Simulation summary

## ordered ZnI₀.₅Br₁.₅ in Pmm2, #25
r2SCAN+rVV10 results
CB effective mass m_n* within the layers: 0.29 m₀
density of states effective mass for electrons: 0.29 m₀
effective density of states for electrons at room temperature: 4e+18 cm^-3
gap to the next-higher conduction band: 1.20 eV
hole effective mass m_h*: 0.90 m₀
in-plane hole mass: 0.60 m₀

## Sc5W2C7 in Cmmm
r²SCAN results
ω_p: 2.53 eV
v_F,rms: 3.95 ×10⁵ m/s
ρλ: 34.8 ×10⁻¹⁶ Ω m²
min. plasma freq.: 1.34 eV
maximum plasma frequency: 2.99 eV
ρ_0λ along the best axis: 25.0 ×10⁻¹⁶ Ω m²

## Na₈Ga₂O₇ (sodium gallium oxide) in P2₁/c, #14, v_Na, Wyckoff 4e, fractional coordinates (0.16, 0.5, 0.48), defect formation energy minimized over allowed chemical potentials
r2SCAN with HSE06 band edges results
remark: further charges may be stable
E_form (E_F at midgap): 0.58 eV

## Ca-Mg-Pt compound Ca₄MgPt in F4̄3m, #216
r²SCAN results
Ca 3d projected DOS at the Fermi level (states/eV per Ca atom): 0.55
Pt 5d projected DOS at the Fermi level (states/eV per Pt atom): 0.093

## HoIr₃Ge₇ (holmium iridium germanide) in R3̄c, #167
r2SCAN+rVV10 results
remark: 4f levels left out
calculated VBM–CBM gap: 0.00 eV

## Cr-W-Co compound CrWCo₁₀ in Cm, #8
PBEsol results
remark: doubtful
a: 4.990 angstrom
b-axis lattice constant: 7.963 angstrom
lattice parameter c: 6.575 angstrom
mass per unit volume: 10.68 g/cm³
average nearest-neighbor distance ⟨d_NN⟩: 2.426 angstrom
lattice parameter β (conventional cell): 100.9 °

## YCo3P2 in Pmmn
r²SCAN results
formation energy: -0.88 eV per atom

## CdLiSBr in P3m1, #156
PET-OMat-S (machine-learned potential) results
remark: without LO-TO splitting
highest-frequency Γ mode without LO–TO splitting: 347 1/cm

## Sb₃AlNAs₃ in Cm, #8, (001) biaxial strain, ε = +1.5%
PBEsol results
lowest optical phonon frequency at Γ (imaginary shown as negative): 28.60 1/cm

## MgAuP (magnesium gold phosphide) in P3m1, #156
r²SCAN results
colour parameter L*: 59
CIELAB a*: 2
color parameter b*: -7
CIELAB chroma C*: 8

## Sr6Mn2RuO12 in C2/m
r2SCAN+U results
ω_p: 1.04 eV
v_F,rms: 3.44 ×10⁵ m/s
ρλ: 173 ×10⁻¹⁶ Ω m²
min. plasma freq.: 0.02 eV
maximum plasma frequency: 1.34 eV
ρ_0λ along the best axis: 110 ×10⁻¹⁶ Ω m²

## Li₄Mg₃ZnAs₄ (lithium magnesium zinc arsenide) in P4̄3m, #215
r²SCAN results
directionally averaged hole effective mass (harmonic mean): 0.285 m₀
alloy formation enthalpy from the F4̄3m parent compounds LiMgAs and LiZnAs: 11.75 meV atom⁻¹

## PdSrP₂O₇ in Imma, #74
r²SCAN results
remark: has imaginary modes
largest imaginary phonon frequency: -22 1/cm
maximum phonon frequency: 1263 1/cm
highest LO phonon frequency at Γ: 1262 1/cm

## Sc2Ni21B6 in Fm-3m
r²SCAN results
volume-normalized absorption cross section of a small nanosphere in water (400–700 nm): 17 μm²/μm³
volume-normalized absorption cross section of a small nanosphere in water (700–1350 nm): 4.9 μm²/μm³

## ZnMnScS₄ (zinc manganese scandium sulfide) in Imma, #74
r²SCAN results
D(E_F): 0.18 per eV per atom

## KCoRhF₆ (potassium cobalt rhodium fluoride) in P312, #149
HSE06 results
calculated VBM–CBM gap: 4.25 eV